DFT results

| formula | symmetry | case | theory | remark | result |
|---|---|---|---|---|---|
| AgRh2Mg6 | P-3m1 | - | r²SCAN | - | mean Mg Bader volume 6.6 Å³; mean Rh Bader volume 43.6 Å³; mean Ag Bader volume 27.6 Å³ |
| NiFe2 | Pnma | - | r²SCAN | - | Fe 3d orbital occupancy per atom 6.7; occupied Fe 3d band center relative to the Fermi level -2.89 eV; Ni 3d orbital occupancy per atom 8.8; occupied Ni 3d band center relative to the Fermi level -2.37 eV |
| Ca2PdO4 | Pbam | O vacancy, site 4g at 0.21 0.05 0 | HSE06 | further charges may be stable | (+1/0) donor level above the valence band 0.59 eV; (+1/0) donor level below the conduction band 1.85 eV; (0/-1) acceptor level above the valence band 1.33 eV; (0/-1) acceptor level below the conduction band 1.11 eV; (-1/-2) double acceptor level above the valence band 2.13 eV; (-1/-2) double acceptor level below the conduction band 0.31 eV |
| ZnSc3O | C2/m | - | r²SCAN | - | ρλ figure of merit along the worst transport axis 65.3 ×10⁻¹⁶ Ω m² |